## tetragonal Mn5B2As in I4/mcm, tetragonal
r²SCAN results
cell volume: 340.5 Å³
number of atoms in the cell: 32
volume per atom: 10.64 Å³

## triclinic Y4NiMnCr2O12 in P-1, triclinic
r²SCAN results
cell volume: 217.2 Å³
number of formula units Z: 1